According to r2SCAN+rVV10, the Fm$\bar{3}$m HfO$_{2}$(110) (distorted by relaxation)/Pm$\bar{3}$m RuAl(110) interface (remark: this method missed its lab check) has an electronic contribution to the film's out-of-plane dielectric constant of 4.76.